First-principles data

r2SCAN meta-GGA predicts that Pd8Ga2Te (C2/m) has an average partial charge on palladium by Bader partitioning of -0.21 e, an average partial charge on gallium by Bader partitioning of 0.68 e and an average partial charge on tellurium by Bader partitioning of 0.32 e.